Simulation summary

According to DFT (LDA), copper(I) tetrathiophosphate (Cu3PS4) [Pmn2_1, orthorhombic] has a unit cell volume (Z = 2) of 261.9 Å³.
According to r2SCAN+U+rVV10, Tl2PbVCl6 [P-1, triclinic] has a cell volume V (Z = 1) of 278.7 Å³.
At the DFT-r2SCAN level, Mg3BeC4N8 [I222, orthorhombic] shows a cell volume V of 403.4 Å³ and a number of atoms in the cell of 32.
At the DFT-PBEsol level, Na2V3Cl8 [R-3m, rhombohedral] (remark: not the ground state) shows a conventional cell volume (hexagonal axes) of 861.9 Å³, a number of formula units Z of 3 and a volume per atom of 22.10 Å³.
At the DFT-r2SCAN level, Mg4Pd2CuAu [R-3m, rhombohedral] shows a unit cell volume (hexagonal axes, Z = 3) of 385.0 Å³.
According to revTPSS, AcB6 [Pm-3m, cubic] has a volume of the unit cell (Z = 1) of 73.15 Å³ and a volume per atom of 10.45 Å³.
According to DFT-PBEsol, GaAlBi2 [P3m1, trigonal] has a unit cell volume (4 atoms) of 127.1 Å³ and a volume per atom of 31.76 Å³.
According to PET-OMAD-S (machine-learned potential), ScHf4Ti [Amm2] has a unit cell volume (Z = 2) of 252.0 Å³ and a volume per atom of 21.00 Å³.
According to DFT-r2SCAN, YMn2O4 [P-1] has a unit cell volume (Z = 2) of 157.4 Å³ and a volume per atom of 11.24 Å³.
At the DFT-HSE06 level, Tl2Se3(PF6)2 [P1, triclinic] shows a volume of the unit cell of 397.5 Å³ and a number of atoms in the cell of 19.
According to PET-OMAD-S+D3(BJ) (machine-learned potential), rock-salt barium monotelluride [Fm-3m, cubic] has a unit cell volume of 319.8 Å³ and a number of atoms in the cell of 8.
According to r2SCAN+U, Cr8SnMo7F48 [R-3, rhombohedral] has a cell volume (hexagonal axes, Z = 3) of 2500 Å³ and a volume per atom of 13.02 Å³.
According to SevenNet-0 (machine-learned potential), Ca3SnTa4O14 [R-3m, rhombohedral] has a conventional cell volume (hexagonal axes) of 890.6 Å³ and a number of formula units Z of 3.
According to DFT-r2SCAN, YZrSb [P4/nmm, tetragonal] has a unit cell volume of 153.1 Å³ and a number of formula units Z of 2.
At the r2SCAN+rVV10 level, Ag2Hg2GeO5 [P2_1, monoclinic] shows a unit cell volume of 302.4 Å³, a number of formula units Z of 2 and a volume per atom of 15.12 Å³.
At the r2SCAN+U level, GdCu2O4 [C2/c] shows a unit cell volume (28 atoms) of 312.2 Å³.
At the r2SCAN+D3(BJ)-ATM level, Fr2AgBiBr5Cl [I4mm, tetragonal] shows a volume of the unit cell (Z = 2) of 708.7 Å³ and a volume per atom of 35.44 Å³.
According to optPBE-vdW, TaPd2 [Immm, orthorhombic] has a unit cell volume of 96.07 Å³, a number of formula units Z of 2 and a volume per atom of 16.01 Å³.
At the SevenNet-0 (machine-learned potential) level, CoPd3 [P6_3/mmc, hexagonal] shows a unit cell volume (Z = 2) of 116.7 Å³.
At the DFT-r2SCAN level, Ba8Bi4O17 [I4mm, tetragonal] shows a volume of the unit cell (Z = 2) of 1075 Å³.
According to DFT-r2SCAN, CPb3 [Pmmn, orthorhombic] has a volume of the conventional unit cell of 232.3 Å³, a number of formula units Z of 2 and a volume per atom of 29.04 Å³.
According to PET-OMat-S (machine-learned potential), ScTiAl4 [F-43m] has a unit cell volume (Z = 4) of 411.7 Å³ and a volume per atom of 17.16 Å³.
According to DFT-r2SCAN, ZrNb2C3 [C2/m, monoclinic] has a volume of the conventional unit cell (24 atoms) of 283.0 Å³.
According to DFT-PBEsol, CdZnTe2 [I-42d, tetragonal] has a cell volume V of 490.7 Å³, a number of formula units Z of 4 and a volume per atom of 30.67 Å³.